Crystal; Space group; System; Method; Remark; Result
C14H10N6S4Zn; P21212, #18; V_H, multiplicity 4, Wyckoff letter c, fractional position 0.22, 0.22, 0.93; r2SCAN+rVV10 with HSE06 band edges; -; "number of singly occupied orbitals in the +1 charge state 0.00; number of singly occupied orbitals in the 0 charge state 1; number of singly occupied orbitals in the -1 charge state 0.00"
Ag2Al2SeS3; C2, #5; S_Al; r2SCAN with HSE06 band edges; -; "number of singly occupied orbitals in the +1 charge state 0.00; number of singly occupied orbitals in the 0 charge state 1; number of singly occupied orbitals in the -1 charge state 0.00; number of singly occupied orbitals in the -2 charge state 1; number of singly occupied orbitals in the -3 charge state 0.00"
2H-SnS2; P-3m1, #164; Fe_Sn; r2SCAN+rVV10 with HSE06 band edges; further charges may be stable; "number of singly occupied orbitals in the +4 charge state 2; number of singly occupied orbitals in the +1 charge state 3; number of singly occupied orbitals in the 0 charge state 2; number of singly occupied orbitals in the -1 charge state 1; number of singly occupied orbitals in the -2 charge state 0.00"
MgTe2O5; Pbcn, #60; O_i; r2SCAN with HSE06 band edges; further charges may be stable; "number of singly occupied orbitals in the 0 charge state 0.00; number of singly occupied orbitals in the -1 charge state 1; number of singly occupied orbitals in the -2 charge state 0.00"
WMoSe4; Cmm2, #35; Re_W; r2SCAN+rVV10 with HSE06 band edges; -; "number of singly occupied orbitals in the +1 charge state 0.00; number of singly occupied orbitals in the 0 charge state 1; number of singly occupied orbitals in the -1 charge state 0.00"
Ba6Te3SeS2; C2/m, #12; K_Ba, 8j, frac. coords. 0.25 0.33 0.73; r2SCAN+rVV10 with HSE06 band edges; further charges may be stable; "number of singly occupied orbitals in the 0 charge state 1; number of singly occupied orbitals in the -1 charge state 0.00"
FeAs2; Pnnm, #58; V_As; r2SCAN with HSE06 band edges; further charges may be stable; "number of singly occupied orbitals in the +1 charge state 2; number of singly occupied orbitals in the -1 charge state 0.00"
sodalite-type Ca4Al6O13; -; N_O, on the 24g position, fractional coordinates 0.14, 0.14, 0.41; r2SCAN with HSE06 band edges; -; "number of singly occupied orbitals in the 0 charge state 1; number of singly occupied orbitals in the -1 charge state 0.00"
CdZn3Te4; P-43m, #215; Te_i; r2SCAN+rVV10 with HSE06 band edges; -; "number of singly occupied orbitals in the +2 charge state 0.00; number of singly occupied orbitals in the +1 charge state 1; number of singly occupied orbitals in the 0 charge state 0.00"
molybdite (MoO3); -; N_O, multiplicity 4, Wyckoff letter c, fractional position 0.23, 0.25, 0.03; r2SCAN+rVV10 with HSE06 band edges; further charges may be stable; "number of singly occupied orbitals in the +3 charge state 0.00; number of singly occupied orbitals in the +2 charge state 1; number of singly occupied orbitals in the +1 charge state 0.00; number of singly occupied orbitals in the -1 charge state 0.00"
GaAl3N4; Cm, #8; V_Ga; r2SCAN with HSE06 band edges; -; "number of singly occupied orbitals in the +3 charge state 0.00; number of singly occupied orbitals in the +1 charge state 0.00; number of singly occupied orbitals in the 0 charge state 3; number of singly occupied orbitals in the -1 charge state 2; number of singly occupied orbitals in the -2 charge state 1; number of singly occupied orbitals in the -3 charge state 0.00"
ZnTi(BO3)2; P21/c, #14; Al_Ti; r2SCAN with HSE06 band edges; further charges may be stable; "number of singly occupied orbitals in the 0 charge state 1; number of singly occupied orbitals in the -1 charge state 0.00"